BaSrAg5Al5 (Amm2) by r2SCAN => hyperbolic window width 0.00 eV, interband ε2 averaged over 800–2500 nm 35
BaCu₂InSe₄ (I4̄2m) by r2SCAN+rVV10 => hyperbolic window width 0.15 eV, interband ε2 averaged over 800–2500 nm 2.3
MgZn₃Al₂ (C2/c) by r2SCAN => hyperbolic window width 0.00 eV, interband ε2 averaged over 800–2500 nm 59
Pd5Al2Ge (Pbam) by r2SCAN => hyperbolic window width 0.00 eV, interband ε2 averaged over 800–2500 nm 39
Ni₂ZnGa₄ (R3̄m) by r2SCAN => hyperbolic window width 0.00 eV, interband ε2 averaged over 800–2500 nm 43
MgCu3Si2 (Immm) by r2SCAN => hyperbolic window width 0.00 eV, interband ε2 averaged over 800–2500 nm 39
CaMgGa₂ (P4/mmm) by r2SCAN => hyperbolic window width 0.00 eV, interband ε2 averaged over 800–2500 nm 37
Fe₅Co₃ (Pmmm) by r2SCAN => hyperbolic window width 0.00 eV, interband ε2 averaged over 800–2500 nm 26
Ca₂Ag₉In (R3̄m) by r2SCAN => hyperbolic window width 0.00 eV, interband ε2 averaged over 800–2500 nm 55
BaPt₄Zn₆ (P6̄m2) by r2SCAN => hyperbolic window width 0.00 eV, interband ε2 averaged over 800–2500 nm 58
Sr₃Ag₂Sn₇ (P2/m) by r2SCAN => hyperbolic window width 0.00 eV, interband ε2 averaged over 800–2500 nm 51
Pd₅AlP (P4/mmm) by r2SCAN => hyperbolic window width 0.00 eV, interband ε2 averaged over 800–2500 nm 38
La₃Ag₄Zn₂ (C2/m) by r2SCAN => hyperbolic window width 0.00 eV, interband ε2 averaged over 800–2500 nm 45
Sc₅Mg₄Ag (P4/mmm) by r2SCAN => hyperbolic window width 0.00 eV, interband ε2 averaged over 800–2500 nm 22
BaPdAuSn₂ (P4/nmm) by r2SCAN => hyperbolic window width 0.00 eV, interband ε2 averaged over 800–2500 nm 32
SrPtSbO₆ (P312) by r2SCAN => hyperbolic window width 0.21 eV, interband ε2 averaged over 800–2500 nm 2.1
La2NiSn3 (Cm) by r2SCAN => hyperbolic window width 0.00 eV, interband ε2 averaged over 800–2500 nm 41
Zr₂As (P6̄2m) by r2SCAN => hyperbolic window width 0.00 eV, interband ε2 averaged over 800–2500 nm 36
CaIrZnGa (Cmc2₁) by r2SCAN => hyperbolic window width 0.00 eV, interband ε2 averaged over 800–2500 nm 35
VNi₉Sn₂ (P4/mmm) by r2SCAN => hyperbolic window width 0.00 eV, interband ε2 averaged over 800–2500 nm 66
Au2InBi2 (P63/mmc) by r2SCAN+rVV10 => hyperbolic window width 0.00 eV, interband ε2 averaged over 800–2500 nm 48
Zr6CoAu2 (P-62m) by r2SCAN => hyperbolic window width 0.00 eV, interband ε2 averaged over 800–2500 nm 49
Ca₂MgNi₃Ge₄ (P4̄m2) by r2SCAN => hyperbolic window width 0.00 eV, interband ε2 averaged over 800–2500 nm 31
Mg₂Zn₁₆Ga (R3m) by r2SCAN => hyperbolic window width 0.00 eV, interband ε2 averaged over 800–2500 nm 86